First-principles data

- calcium yttrium aluminum silicide (CaY$_{2}$Al$_{3}$Si$_{3}$) (P-62m, #189): r2SCAN unit-cell volume (9 atoms) 186.0 Å³
- W-Ga compound WGa$_{12}$ (Im-3, #204): BEEF-vdW (remark: doubtful: this method may have relaxed the cell to another structure than the given one) cell volume (26 atoms) 489.4 Å³
- cubic perovskite CaNbO$_{3}$ (Pm-3m, #221): PET-OMat-S (machine-learned potential) cell volume V 66.43 Å³, number of atoms in the cell 5
- SnCdSeTe (Pmn2$_{1}$, #31): rev-vdW-DF2 unit cell volume 239.2 Å³, number of formula units Z 2
- BiSb$_{3}$SeTe$_{5}$ (Pm, #6): PET-OMat-S+D3(BJ) (machine-learned potential) unit cell volume 313.8 Å³, number of atoms in the cell 10, volume per atom 31.38 Å³
- Zr$_{3}$SSe$_{5}$ (Cm, #8): r²SCAN+D3(BJ) unit cell volume 451.6 Å³, number of atoms in the cell 18
- Ti3Fe5P4 (Pm): r2SCAN unit cell volume 146.0 Å³, number of formula units Z 1, volume per atom 12.17 Å³
- Li14Pt5B10C10 (R-3m): r²SCAN+D4 unit cell volume (hexagonal axes, Z = 3) 1066 Å³
- GaCl$_{3}$ (gallium trichloride) (C2/m, #12): PBEsol unit cell volume (Z = 4) 507.5 Å³, volume per atom 31.72 Å³
- wurtzite gallium phosphide (P6$_{3}$mc, #186): HSE06 cell volume (Z = 2) 81.68 Å³
- CdAl2GeAs4 (I-4): r²SCAN+rVV10 cell volume V (16 atoms) 380.2 Å³, volume per atom 23.76 Å³
- AuBO$_{2}$ (R-3c, #167): r2SCAN unit cell volume (hexagonal axes) 1039 Å³, number of atoms in the cell 72
- SmSbTe (P4/nmm, #129): MACE-MPA-0 (machine-learned potential) volume of the conventional unit cell 177.2 Å³, number of atoms in the cell 6, volume per atom 29.54 Å³
- cubic CaSiO3 perovskite (Pm-3m): MACE-MPA-0 (machine-learned potential) cell volume V 46.76 Å³, number of formula units Z 1
- Ag-Ga compound Ag$_{3}$Ga$_{2}$ (R-3, #148): r2SCAN conventional cell volume (hexagonal axes) 794.9 Å³, number of formula units Z 9
- fluorite-type AuIn$_{2}$: PBE unit cell volume 299.1 Å³, number of atoms in the cell 12
- AuS (gold monosulfide) (Fm-3m, #225): PBE unit-cell volume (Z = 4) 145.8 Å³
- Magnéli phase V$_{6}$O$_{11}$: r²SCANh unit cell volume (Z = 2) 339.7 Å³
- Sc-Pd-Cd compound ScPd$_{2}$Cd (Fm-3m, #225): AM05 volume of the conventional unit cell 269.3 Å³, number of atoms in the cell 16
- hafnium tin sulfide (HfSnS$_{4}$) (Imma, #74): r2SCAN cell volume V 562.1 Å³, number of formula units Z 4
- yttrium manganese ruthenium silicide (Y$_{2}$MnRuSi$_{2}$) (P-4m2, #115): r2SCAN unit cell volume 113.6 Å³, number of formula units Z 1
- AuPd2CuSn2 (P3m1): HSE06 unit-cell volume 102.2 Å³, number of formula units Z 1
- Mn-Al-In compound Mn$_{2}$AlIn$_{3}$ (Fmmm, #69): HSE06 volume of the unit cell 542.6 Å³, number of formula units Z 4, volume per atom 22.61 Å³
- Ce-Pt-Zn compound CePt$_{2}$Zn$_{3}$ (P6/mmm, #191): MACE-MPA-0 (machine-learned potential) cell volume (Z = 1) 107.0 Å³